First-principles data

Ni5As2 (P63cm) by DFT (r2SCAN) → volume of the conventional unit cell 490.1 Å³, number of formula units Z 6, volume per atom 11.67 Å³
NaEuZnO3 (P63mc) by DFT (r2SCAN) → volume of the conventional unit cell 163.9 Å³, number of formula units Z 2